DFT results

Nb0.5Ta0.5Al3 (space group I4/mmm), substitutionally disordered alloy by DFT-r2SCAN => formation energy -0.43 eV/atom
SbO(AsO4) (space group C2/c), holes by HSE06 + spin-orbit coupling => maximum S²σ/τ at 300 K 12 ×10¹⁰ W/(m K² s), maximum S²σ/τ at 600 K 15 ×10¹⁰ W/(m K² s), maximum S²σ/τ at 900 K 16 ×10¹⁰ W/(m K² s)
Sr2(CN2)Cl2 (space group C2/m), N self-interstitial (N_i), Δμ at the growth limit of lowest defect ΔHf by r2SCAN with HSE06 band edges => formation energy for EF in the middle of the band gap 4.18 eV
Rb3KZn2Sn2 (space group Pm) by PET-OMat-S (machine-learned potential) => ΘD (elastic) 128.2 K
MgPdAgAl (space group F-43m) by DFT-r2SCAN => volume per atom 15.8 Å³/atom
MoO3 (space group P-1) by DFT-r2SCAN => modulus of elasticity in shear 33.9 GPa, modulus of elasticity in tension 77.1 GPa, ν 0.14, volumetric mass density 4.47 g/cm3, bulk modulus (K) 28.1 GPa, elastic anisotropy index Aᵁ 1.6 [experiment: MoO3 (orthorhombic, Pnma): density = 4.6 g/cm³]
SrIn2Se4 (space group Fddd), In vacancy defect (VIn), Wyckoff site 32h, x = 0.09, y = 0.0, z = 0.95 by DFT-HSE06 (remark: further charges may be stable) => ε(1+/1−) − Ev 1.23 eV, Ec − ε(1+/1−) 1.32 eV, ε(1−/3−) − Ev 1.78 eV, Ec − ε(1−/3−) 0.77 eV
ordered Mg0.7Zn0.3O (space group Pmmm) by DFT-r2SCAN => magnetic moment per atom 0.00 μB/atom
K2MoO3(SeO3) (space group P2_1/c) by DFT-r2SCAN (remark: without LO-TO splitting) => top zone-centre optical mode 927 cm-1
TiV3O8 (space group P1) by r2SCAN+U => formation energy -2.65 eV/atom
Mg2ZnWN4 (space group I-42m), electrons by r2SCAN + spin-orbit coupling => maximum S²σ/τ at 300 K 5.4 ×10¹⁰ W/(m K² s), maximum S²σ/τ at 600 K 14 ×10¹⁰ W/(m K² s), maximum S²σ/τ at 900 K 25 ×10¹⁰ W/(m K² s)
Mo3(PO4)4 (space group P2_1/c) by r2SCAN+U => mh* at 12° from [10−1] 5.0 m_e, hole effective mass along the b axis 6.3 m_e, mh* at 23° from [101] 17 m_e
CeCuNpS4 (space group P2_1/m) by DFT-r2SCAN => Ce 5d orbital occupancy per atom 1.7, Ce 4f orbital occupancy per atom 1.2, cerium 4f band centre (filled states only, Fermi level at zero) -0.28 eV, Cu 3d orbital occupancy per atom 9.6, copper 3d band centre (filled states only, Fermi level at zero) -3.05 eV, Np 6d orbital occupancy per atom 2.0
Ti6RuBi2 (space group P-62m) by DFT-r2SCAN => Ti 3d orbital occupancy per atom 2.9, titanium 3d band centre (filled states only, Fermi level at zero) -1.49 eV, Ru 4d orbital occupancy per atom 7.4, ruthenium 4d band centre (filled states only, Fermi level at zero) -2.96 eV, Bi 6s orbital occupancy per atom 1.6, bismuth 6s band centre (filled states only, Fermi level at zero) -11.99 eV
Ca2Ni6P3 (space group P-62m) by DFT-r2SCAN => ρλ figure of merit along the worst transport axis 24.2 ×10⁻¹⁶ Ω m²
Ge4As7N (space group R3) by DFT-PBEsol => calculated bandgap energy 0.00 eV
C32H28N2S4 (space group P-1) by r2SCAN+rVV10 => electron effective mass 12.00 m_e
Fe4Co4N (space group I4/mmm), sheared by +3.6% between the [110] and [001] axes by DFT-r2SCAN => magnetic moment per atom 1.98 μB/atom
BaLuCuFeO5 (space group P4mm) by DFT-HSE06 (remark: not the ground state) => magnetic moment per atom 0.56 μB/atom
m-HfO2, complex of Hf-site Ti and Hf-site Sr (TiHf–SrHf) by PBE0 => ε(2−/3−) − Ev 4.80 eV
PtAl (110)/SnF3 (110) interface by r2SCAN+rVV10 (remark: this method failed a lab check: work of separation) => work of interfacial separation 1.81 J m⁻²
Ba2LaTaO6 (space group Fm-3m) by DFT-r2SCAN => electron effective mass 0.71 m_e
CsRbCoI4 (space group P21/m) by r2SCAN+U+rVV10 => electric field gradient Vzz at Cs 2.27 ×10²¹ V/m², EFG asymmetry parameter η at the Cs site 0.42, modulus of the cesium nuclear quadrupole coupling e²Qq/h 0.188 MHz, Cs NQR frequency ν_NQR (highest line) 0.040 MHz, electric field gradient Vzz at Rb -2.02 ×10²¹ V/m², EFG asymmetry parameter η at the Rb site 0.97
IOF3 (space group P212121) by r2SCAN+rVV10 and r2SCAN => elastic constant C11 25.0 GPa, elastic constant C12 9.4 GPa, elastic constant C13 11.2 GPa, elastic constant C22 33.8 GPa, elastic constant C23 16.6 GPa, elastic constant C33 35.5 GPa
ScInGaN3 (space group C2), neutral O in an interstitial position (O_i), 36-atom simulation cell by DFT-HSE06 => calculated widest gap in the density of states around EF 3.114 eV, calculated E_LUMO − E_HOMO 3.114 eV
MgAs4 (space group P4_12_12), As-site Sn (SnAs), Wyckoff site 8b, x = 0.07, y = 0.68, z = 0.8 by DFT-HSE06 => ε(0/1−) − Ev 0.33 eV, Ec − ε(0/1−) 1.14 eV
Heusler Fe2MnSi by DFT-PBEsol => ρ(300 K) 90.0 micro-ohm cm
Ag4Ga2Al (space group P-1) by DFT-r2SCAN => unscreened Drude plasma energy 7.01 eV, lowest of the three principal unscreened plasma energies 6.36 eV, energy of the lowest plasmon mode 10.47 eV, plasmonic FOM (−Re ε/Im ε) at 633 nm 1.0, solar absorptance of an opaque sample 22 %, visible transmittance T_vis at a film thickness of 10 nm 20 %
Mn4ZrFe5 (space group P4/mmm), at 6 GPa by DFT-r2SCAN => average DOS within approximately ±0.2 eV of the Fermi level 0.828 states/eV per atom, degree of spin polarisation around EF 15.54 %, VRH shear modulus G 71.64 GPa, Hill Young's modulus EH 120.9 GPa, c11 89.06 GPa, c12 1.58 GPa
NpFeC2 (space group Amm2) by DFT-r2SCAN => average QTAIM atomic volume of Np 18.4 Å³, average QTAIM atomic volume of Fe 11.5 Å³, average QTAIM atomic volume of C 10.2 Å³
Ca4P6O19 (space group P-1), O-site C (CO), atomic position 2i: 0.39, 0.73, 0.72 by r2SCAN with HSE06 band edges => ZPL (e⁻ capture at q = 0) 4.46 eV, relaxation energy for electron capture in charge state 0 1.66 eV, average phonon energy for electron capture in charge state 0 82 meV, classical ΔEb for nonradiative electron capture at charge 0 1.18 eV, emission peak energy for radiative electron capture in charge state 0 2.80 eV, emission FWHM at 300 K for electron capture in charge state 0 0.90 eV
Ba2PuSbO6 (space group I4/m) by DFT-HSE06 => calculated direct band gap 2.68 eV